Computed values

SrRh2GaSi in P4/nmm by DFT-r2SCAN => Sr 4d partial density of states at the Fermi level per eV per Sr atom 0.32, Rh 4d partial density of states at the Fermi level per eV per Rh atom 0.35, Ga 4s partial density of states at the Fermi level per eV per Ga atom 0.065, Ga 4p partial density of states at the Fermi level per eV per Ga atom 0.42, Si 3p partial density of states at the Fermi level per eV per Si atom 0.27
Cu2Ga3Sc3 in Cmcm by DFT-r2SCAN => Sc 3d partial density of states at the Fermi level per eV per Sc atom 0.71, Cu 3d partial density of states at the Fermi level per eV per Cu atom 0.10, Ga 4s partial density of states at the Fermi level per eV per Ga atom 0.018, Ga 4p partial density of states at the Fermi level per eV per Ga atom 0.34
CaNi12P6 in R-3m by DFT-r2SCAN => Ca 3d partial density of states at the Fermi level per eV per Ca atom 0.40, Ni 3d partial density of states at the Fermi level per eV per Ni atom 0.64, P 3p partial density of states at the Fermi level per eV per P atom 0.43
Ni3SnTe5 in P2/m by DFT-r2SCAN => Ni 3d partial density of states at the Fermi level per eV per Ni atom 0.63, Sn 5s partial density of states at the Fermi level per eV per Sn atom 0.12, Sn 5p partial density of states at the Fermi level per eV per Sn atom 0.25, Te 5s partial density of states at the Fermi level per eV per Te atom 0.040, Te 5p partial density of states at the Fermi level per eV per Te atom 0.45
AlAu6Cu5 in P2/m by DFT-r2SCAN => Cu 3d partial density of states at the Fermi level per eV per Cu atom 0.10, Au 5d partial density of states at the Fermi level per eV per Au atom 0.085, Al 3p partial density of states at the Fermi level per eV per Al atom 0.41
AsFeMn in P-62m by DFT-r2SCAN => Mn 3d partial density of states at the Fermi level per eV per Mn atom 0.25, Fe 3d partial density of states at the Fermi level per eV per Fe atom 0.67, As 4s partial density of states at the Fermi level per eV per As atom 0.022, As 4p partial density of states at the Fermi level per eV per As atom 0.17
AgSr2Zn in P21/m by DFT-r2SCAN => Sr 4d partial density of states at the Fermi level per eV per Sr atom 0.77, Ag 4d partial density of states at the Fermi level per eV per Ag atom 0.032, Zn 3d partial density of states at the Fermi level per eV per Zn atom 0.004
Ga2Pd9Y in P4/mmm by DFT-r2SCAN => Y 4d partial density of states at the Fermi level per eV per Y atom 0.36, Pd 4d partial density of states at the Fermi level per eV per Pd atom 0.64, Ga 4s partial density of states at the Fermi level per eV per Ga atom 0.18, Ga 4p partial density of states at the Fermi level per eV per Ga atom 0.19
NbRhTe4 in Pmn21 by r2SCAN+rVV10 => Rh 4d partial density of states at the Fermi level per eV per Rh atom 0.040, Nb 4d partial density of states at the Fermi level per eV per Nb atom 0.40, Te 5s partial density of states at the Fermi level per eV per Te atom 0.004, Te 5p partial density of states at the Fermi level per eV per Te atom 0.092
SrZnC in C2/m by DFT-r2SCAN => Sr 4d partial density of states at the Fermi level per eV per Sr atom 0.59, Zn 3d partial density of states at the Fermi level per eV per Zn atom 0.008, C 2p partial density of states at the Fermi level per eV per C atom 0.082
Au2GeBi in Pmmn by DFT-r2SCAN => Au 5d partial density of states at the Fermi level per eV per Au atom 0.099, Ge 4s partial density of states at the Fermi level per eV per Ge atom 0.065, Ge 4p partial density of states at the Fermi level per eV per Ge atom 0.47, Bi 6s partial density of states at the Fermi level per eV per Bi atom 0.020, Bi 6p partial density of states at the Fermi level per eV per Bi atom 0.53
Rb2CrSe3 in Cmcm by r2SCAN+rVV10 => Cr 3d partial density of states at the Fermi level per eV per Cr atom 0.84, Se 4p partial density of states at the Fermi level per eV per Se atom 0.44